Calculated properties

r2SCAN+rVV10 run on Sb2AsSe2 in C2/m finished: K0 = 32 GPa